Be1 Mg1 P4 Si2 (I4̄, tetragonal) by PET-OMat-S (machine-learned potential) -> elastic constant C44 61.45 GPa, Poisson's ratio (Hill average) 0.254, longitudinal speed of sound in a polycrystal 7.856 km/s, transverse speed of sound in a polycrystal 4.509 km/s, elastic Debye temperature 558.9 K